At the r2SCAN level, Sc2Rh2Au [P4/mbm] shows a K$_0$ of 135 GPa.
According to r2SCAN+rVV10, YSb$_3$Se$_6$ [#11] has a formation energy per atom of -0.8 eV/atom.
At the r2SCAN level, ZrInGa2 [P4/mmm] shows a nearest-neighbour bond length d(In–Ga) of 2.96 Å and a nearest-neighbour bond length d(Zr–Ga) of 2.96 Å.
At the r2SCAN level, Sr$_2$Pt$_4$ZnSn$_3$ [#115] shows a ρ × λ (worst axis) of 28.1 ×10⁻¹⁶ Ω m².
At the r2SCAN level, Ba$_3$SrAl$_2$Os$_2$O$_{12}$ [#224] shows a formation energy per atom of -2.6 eV/atom.
At the r2SCAN level, Sc$_2$ZnO$_4$ [#160] shows a wavenumber of the lowest-lying optical phonon at the Brillouin zone centre (negative if imaginary) of 96.61 1/cm, a ⟨ε$_∞$⟩ of 4.146, a polarization-averaged long-wavelength refractive index of 2.036 and a birefringence (n$_e$ − n$_o$) of -0.049.
According to r2SCAN, KCr5S8 [C2/m] has a number of electrons in occupied 3p states per K atom of 6.0, a normalized first moment of the occupied K 3p projected density of states about the VBM of -14.07 eV, a number of electrons in occupied 3d states per Cr atom of 4.7, a normalized first moment of the occupied Cr 3d projected density of states about the VBM of -2.41 eV, a number of electrons in occupied 3p states per S atom of 4.7 and a normalized first moment of the occupied S 3p projected density of states about the VBM of -3.18 eV.
According to r2SCAN, Zr$_3$Ru$_4$Sb [#166] has a total magnetic moment per atom of 0.1 μB/atom.
According to r2SCAN+rVV10, Sr$_8$P$_5$Cl [#82] has a formation energy per atom of -1.5 eV/atom.
At the r2SCAN+SOC level, Al2 Mn1 Ni2 Pt2 Ti1 [P-4m2, No. 115] shows a m$_{orb}$(Ni) for M ∥ a of 0.023 Bohr magnetons.
At the r2SCAN+rVV10 level, P4mm BaTiO3(110) on R-3m SrCN2(01-12) shows a work per unit area to separate the interface into two free surfaces of 1.42 J/m² and a shortest nearest-neighbor distance across the interface of 2.23 Å.
According to rev-vdW-DF2, S replacing F in PtAgF$_6$ [#148] (1 in every 24 substituted) has a mean density of states in a window of roughly ±0.4 eV centred on E$_F$ of 0.619 states/eV per atom.